DFT results

crystal  space group  theory  result
EuZnSbF  P4/nmm  r2SCAN  zz component of the F electric-field-gradient tensor in its principal axis system -0.53 ×10²¹ V/m²; EFG asymmetry (F) 0.03
ordered Sr0.5Ca0.5WO4  I-4m2  r2SCAN  zz component of the Sr electric-field-gradient tensor in its principal axis system 6.40 ×10²¹ V/m²; EFG asymmetry (Sr) 0.00; size of the Sr NMR quadrupolar coupling CQ 47.2 MHz; highest Sr NQR frequency 7.87 MHz; zz component of the Ca electric-field-gradient tensor in its principal axis system 2.00 ×10²¹ V/m²; EFG asymmetry (Ca) 0.00
Hf8C3N3S2  P-3m1  r2SCAN  zz component of the S electric-field-gradient tensor in its principal axis system 4.60 ×10²¹ V/m²; EFG asymmetry (S) 0.00; size of the S NMR quadrupolar coupling CQ 7.71 MHz; highest S NQR frequency 3.86 MHz
ScInSn  P2_1/c  r2SCAN  zz component of the Sc electric-field-gradient tensor in its principal axis system -1.46 ×10²¹ V/m²; EFG asymmetry (Sc) 0.14; size of the Sc NMR quadrupolar coupling CQ 7.78 MHz; highest Sc NQR frequency 1.66 MHz; zz component of the In electric-field-gradient tensor in its principal axis system 14.1 ×10²¹ V/m²; EFG asymmetry (In) 0.88
CaAgSb  Pnma  r2SCAN  zz component of the Ca electric-field-gradient tensor in its principal axis system 0.64 ×10²¹ V/m²; EFG asymmetry (Ca) 0.04; size of the Ca NMR quadrupolar coupling CQ 0.629 MHz; highest Ca NQR frequency 0.135 MHz; zz component of the Ag electric-field-gradient tensor in its principal axis system -1.88 ×10²¹ V/m²; EFG asymmetry (Ag) 0.48
Y2Ru3IrGe4  P-4m2  r2SCAN  zz component of the Y electric-field-gradient tensor in its principal axis system -7.90 ×10²¹ V/m²; EFG asymmetry (Y) 0.02
C20H15Br2NO  P-1  r2SCAN+rVV10  zz component of the O electric-field-gradient tensor in its principal axis system -14.4 ×10²¹ V/m²; EFG asymmetry (O) 0.23; size of the O NMR quadrupolar coupling CQ 8.93 MHz; highest O NQR frequency 2.65 MHz; zz component of the N electric-field-gradient tensor in its principal axis system 5.52 ×10²¹ V/m²; EFG asymmetry (N) 0.99
Tl2CrHf2S6  C2/m  r2SCAN  zz component of the Hf electric-field-gradient tensor in its principal axis system -3.45 ×10²¹ V/m²; EFG asymmetry (Hf) 0.64; size of the Hf NMR quadrupolar coupling CQ 281 MHz; highest Hf NQR frequency 57.6 MHz